orthorhombic Zr$_{2}$Ni$_{3}$ (space group No. 63); DFT (r2SCAN); magnetic moment: 0.0 μ_B/atom
Rb2MgTe2 (space group Ibam); r2SCAN+rVV10; DOS effective mass m$_{d}$* of the conduction band: 0.25 m0; effective density of states for electrons at T = 300 K: 3.2e+18 cm^-3; energy separation between the two lowest conduction bands: 0.86 eV; effective mass (holes): 1.8 m0; density-of-states mass m$_{d}$* for holes: 2.2 m0; effective density of states in the valence band at 300 K: 8.2e+19 cm^-3
tetragonal Cs$_{2}$GeBr$_{2}$Cl$_{4}$ (space group No. 139); r2SCAN+rVV10; unsigned quadrupole coupling constant (QCC) of Ge: 2.26 MHz; maximum germanium nuclear quadrupole resonance (NQR) frequency: 0.377 MHz; V$_{zz}$(Br): 43.4 ×10²¹ V/m²; asymmetry parameter of the electric field gradient at Br: 0.00; unsigned quadrupole coupling constant (QCC) of Br: 324 MHz; maximum bromine nuclear quadrupole resonance (NQR) frequency: 162 MHz
triclinic SnGe$_{7}$Si$_{4}$ (space group No. 1), +1.6% equibiaxial strain in (001); DFT (r2SCAN); wavenumber of the lowest-lying optical phonon at the Brillouin zone centre (negative if imaginary): 67.97 cm^-1
Fe13Ti7O30 (space group P1); r2SCAN+U; energy above the convex hull: 28 meV per atom; crystallographic density D$_{x}$: 4.90 g/cm3
orthorhombic YMoB$_{4}$ (space group No. 55); DFT (r2SCAN); avg. on-site spring constant k of Y: 201 N/m; avg. on-site spring constant k of Mo: 395 N/m; avg. on-site spring constant k of B: 248 N/m
TiTaCu2Ge4 (space group P4mm); DFT (r2SCAN); bulk modulus: 144 GPa
Sc4C2SbSe (space group P-6m2); PBEsol + SOC; unscreened plasma frequency: 3.2 eV; v$_{F}$,rms: 0.54 ×10⁶ m/s; N_↑(E$_{F}$) + N_↓(E$_{F}$): 0.23 per eV per atom; electron-phonon coupling parameter λ$_{ep}$: 0.35; λ$_{tr}$: 0.77; phonon energy at which the cumulative transport electron-phonon coupling reaches half its total: 6.1 meV
tetragonal ErBi$_{2}$O$_{4}$Cl (space group No. 123), Sn atom occupying a Bi lattice site (Sn$_{\mathrm{Bi}}$); hybrid DFT (HSE06) (remark: 4f levels left out); trap level E$_{t}$ − E$_{v}$ (0/+1): 1.29 eV; trap depth E$_{c}$ − E$_{t}$ (0/+1): 1.16 eV; trap level E$_{t}$ − E$_{v}$ (-1/0): 1.72 eV; trap depth E$_{c}$ − E$_{t}$ (-1/0): 0.73 eV
trigonal NiTa$_{2}$O$_{6}$ (space group No. 150), at a temperature of 300 K; r2SCAN+U; force from third-order IFCs as % of that from second-order IFCs at classical thermal displacements: 15; percentage contribution of four-phonon processes to the scattering of heat-carrying phonons: 5; percent of lattice heat conduction due to interband phonon tunneling: 8
Ni3Sn-type Ni$_{3}$In, Ag atom occupying an In lattice site (Ag$_{\mathrm{In}}$), substituted fraction x = 1/6; PET-OMat-S (machine-learned potential); substitutional energy: 1.3 eV
tetragonal Hf$_{4}$TaZn$_{3}$ (space group No. 123); DFT (r2SCAN); normalized volume derivative of the magnetic moment, (V/M)(dM/dV): 5.34; inverse volume compressibility: 128 GPa
tetragonal InGa$_{5}$Al$_{2}$N$_{8}$ (space group No. 115), neutral vacancy on the N sublattice (V$_{\mathrm{N}}$) (next to 1 Al, 2 Ga and 1 In), 32-atom supercell, referenced to the pure elements; optB88-vdW (remark: doubtful: it includes the strain energy of another functional's geometry); formation energy: 3.5 eV
hexagonal MgCu$_{2}$In (space group No. 194), neutral Mg-on-In antisite (Mg$_{\mathrm{In}}$), 32-atom supercell, referenced to the pure elements; DFT (r2SCAN); formation energy: 0.2 eV
CaNi(AsO4)(OH) (space group P212121); r2SCAN+U; shear modulus of elasticity: 54.4 GPa; Young's modulus E: 139 GPa; Poisson's coefficient ν: 0.27; crystallographic density D$_{x}$: 4.32 g/cm3; inverse volume compressibility: 101 GPa; universal anisotropy factor A$_{U}$: 0.10 [lab value: density 4.27 g/cm³ (nickelaustinite, calculated from X-ray cell; natural, contains some Cu, Zn, Fe, Mg, Co)]
BaFeCoO6 (space group P312), at 1.5 GPa; DFT-PBEsol; magnetic moment: 0.5 μ_B/atom
rhombohedral V$_{5}$Al$_{2}$C$_{3}$ (space group No. 166); DFT (r2SCAN); ⟨V$_{Bader}$⟩(V): 9.7 Å^3; ⟨V$_{Bader}$⟩(Al): 16.6 Å^3; ⟨V$_{Bader}$⟩(C): 10.4 Å^3
MnTi5S10 (space group P-3m1); hybrid DFT (HSE06); theoretical bandgap energy: 0.5 eV
AgHg2BS4 (space group Pmn21); DFT (r2SCAN) (remark: signs depend on the cell's orientation); linear EO (Pockels) coefficient r$_{23}$: -10.1 pm/V; linear EO (Pockels) coefficient r$_{51}$: -9.81 pm/V; linear EO (Pockels) coefficient r$_{33}$: 7.16 pm/V; linear EO (Pockels) coefficient r$_{42}$: -2.95 pm/V; linear EO (Pockels) coefficient r$_{13}$: -1.43 pm/V
triclinic Ca(VO)$_{2}$(PO$_{4}$)$_{2}$·4H$_{2}$O (space group No. 1); r2SCAN+U; bulk modulus: 82 GPa
monoclinic In$_{5}$Te$_{6}$ (space group No. 12); WC; N(E) within ~0.4 eV of E$_{F}$: 0.303 states/eV per atom
tetragonal InGa$_{2}$Al$_{3}$P$_{6}$ (space group No. 115), neutral Ga interstitial (Ga$_{\mathrm{i}}$), 24 atoms per supercell; EV93; theoretical HOMO-LUMO gap: 0.000 eV
PrPm2In3Te6 (space group C2/m); hybrid DFT (HSE06) (remark: 4f levels left out); theoretical bandgap energy: 0.1 eV
hafnon (HfSiO$_{4}$), pair made of an Al atom occupying a Si lattice site and a B atom occupying a Si lattice site (Al$_{\mathrm{Si}}$–B$_{\mathrm{Si}}$); PBE0 (remark: Al_Si–B_Si can rearrange into a lower defect); trap level E$_{t}$ − E$_{v}$ (-1/0): 1.72 eV; trap level E$_{t}$ − E$_{v}$ (-2/-1): 1.84 eV